Computed values

crystal & symmetry & system & functional & remark & cell volume per atom [Å³/atom] \\
\hline
WTiRb$_2$N$_4$ & I$\bar{4}$ & -1% biaxial strain in the (001) plane & HISS+SOC & - & 18.1 \\
Cr$_2$Sc$_2$Ba$_3$As$_2$O$_5$ & I4/mmm & - & SevenNet-l3i5 (machine-learned potential) & doubtful: it relaxed to a cell whose proportions differ from the given one's by over 8% & 20.4 \\